HfZr2Pt4Ge4 (space group Immm), at 2 GPa by r2SCAN → longest distance from Zr to its first shell of neighbours 3.249 Å, change in volume -1.081 %